First-principles data

CHGNet 0.3.0 (machine-learned potential) predicts that orthorhombic aluminum telluride (#44) has a unit cell volume (Z = 2) of 332.1 Å³. DFT-r2SCAN gives orthorhombic VPd5 intermetallic (#65) a unit cell volume (Z = 2) of 175.9 Å³ and a volume per atom of 14.65 Å³.